Computed values

| compound | symmetry | case | functional | remark | result |
|---|---|---|---|---|---|
| tetragonal lanthanum oxide fluoride | - | chlorine on the oxygen site | r²SCAN with HSE06 band edges | - | free-to-bound emission linewidth at 300 K (hole capture in charge state 0) 0.59 eV |
| RbZnBe3F9 | P-6c2 | O on F's site, site 6k at 0.42 0.28 0.25 | r²SCAN with HSE06 band edges | - | emission linewidth at 300 K for electron capture by the 0 charge state 0.98 eV |
| ceria (CeO2) | Fm-3m | interstitial Al | r²SCAN with HSE06 band edges | further charges may be stable | free-to-bound emission linewidth at 300 K (hole capture in charge state +2) 0.51 eV |
| C12H6Li2O4 | P21/c | Cl on O's site, site 4e at 0.08 0.04 0.69 | r²SCAN+rVV10 with HSE06 band edges | further charges may be stable | free-to-bound emission linewidth at 300 K (hole capture in charge state 0) 0.53 eV |
| Ba4Ga2O7 | P21/c | Sn on Ga's site, site 4e at 0.07 0.07 0.2 | r²SCAN with HSE06 band edges | further charges may be stable | free-to-bound emission linewidth at 300 K (hole capture in charge state -1) 0.65 eV |
| Ga1 Li1 O8 W2 | P2/c | hydrogen at an interstitial site | r²SCAN with HSE06 band edges | further charges may be stable | free-to-bound emission linewidth at 300 K (hole capture in charge state 0) 0.70 eV |
| zinc-blende carborundum | - | cobalt on the carbon site | DD-RSH-CAM | further charges may be stable | emission linewidth at 300 K for electron capture by the +3 charge state 0.37 eV |
| Lu₃Al₅O₁₂ garnet | - | oxygen monovacancy | r²SCAN with HSE06 band edges | further charges may be stable | free-to-bound emission linewidth at 300 K (hole capture in charge state +1) 0.81 eV |